Computed values

Formula; Space group; Theory; Remark; Result
Bi2Sb2Se3Te3; R3m; MACE-MPA-0+D3(BJ) (machine-learned potential); -; "unit-cell volume (hexagonal axes) 903.4 Å³; number of atoms in the cell 30"
orthorhombic germanium(II) sulfide; Pnma, No. 62; DFT-LDA; -; "unit-cell volume 151.6 Å³; number of atoms in the cell 8; volume per atom 18.95 Å³"
FrHfCl14; P1; r2SCAN+rVV10; -; "unit cell volume 481.9 Å³; number of formula units Z 1"
Cs2ThBr6; Fm-3m, No. 225; HSE06 hybrid DFT; -; "volume of the unit cell 1518 Å³; number of formula units Z 4"
Ge5Si3; P3m1, No. 156; PET-OMat-S (machine-learned potential); -; "conventional cell volume 179.3 Å³; number of formula units Z 1"
NaTh3; Pm-3m; r2SCAN+SOC; -; "cell volume V 128.2 Å³; number of formula units Z 1"
Sr2CaTi3O9; P4/mmm, No. 123; r2SCAN meta-GGA; -; "conventional cell volume 176.4 Å³; number of atoms in the cell 15"
Hf24SnSi7O64; P-42m; r2SCAN meta-GGA; -; "unit-cell volume 1019 Å³; number of formula units Z 1"
BiSbSeTe2; P2/m, No. 10; PET-OMat-S+D3(BJ) (machine-learned potential); -; "unit cell volume 307.2 Å³; number of atoms in the cell 10; volume per atom 30.72 Å³"
TiRu4Ge3; I4/mmm, No. 139; MACE-MPA-0 (machine-learned potential); -; "cell volume (Z = 2) 223.2 Å³; volume per atom 13.95 Å³"
Mg5Sn2; C2/m, No. 12; DFT (PBEsol); -; "unit-cell volume 314.5 Å³; number of atoms in the cell 14; volume per atom 22.47 Å³"
GaAl6SbAs6; Cm; AM05; -; "volume of the conventional unit cell (28 atoms) 675.5 Å³; volume per atom 24.13 Å³"
dicopper sulfide (Cu2S); F-43m, No. 216; DFT (PBEsol); -; "unit cell volume 167.4 Å³; number of atoms in the cell 12"
β-AgI; P63mc; r2SCAN meta-GGA; -; unit cell volume (4 atoms) 142.3 Å³
Hf2Zr3Ge5; I4/mmm, No. 139; r2SCAN meta-GGA; -; "unit cell volume 404.6 Å³; number of formula units Z 2"
InGa4N5; Imm2, No. 44; SevenNet-l3i5 (machine-learned potential); -; "cell volume V 251.0 Å³; number of formula units Z 2"
MgFeBr4; R-3m, No. 166; r2SCAN+rVV10; -; "cell volume V (hexagonal axes) 463.3 Å³; number of atoms in the cell 18"
IrPTe; P2_13, No. 198; LAK; -; "volume of the conventional unit cell 229.4 Å³; number of atoms in the cell 12"
Hf2NiAsP; P6_3/mmc, No. 194; DFT (PBEsol); -; "cell volume V 159.3 Å³; number of atoms in the cell 10"
Ta2V3W; R-3m, No. 166; DFT-LDA; -; unit cell volume (hexagonal axes, Z = 3) 268.5 Å³
ZnSiH6; Imma; DFT (PBE); -; "conventional cell volume 380.5 Å³; number of formula units Z 4"
WPtMo2S8; P-6m2, No. 187; GFN1-xTB (tight binding); doubtful: it relaxed to a cell whose proportions differ from the given one's by over 8%; "volume of the unit cell 206.0 Å³; number of atoms in the cell 12"
SrFeRhP2; I-4m2, No. 119; optB88-vdW; -; "unit cell volume 177.2 Å³; number of formula units Z 2; volume per atom 17.72 Å³"
ScNiAl5; P4/mmm, No. 123; DFT (PBEsol); -; unit cell volume (7 atoms) 111.6 Å³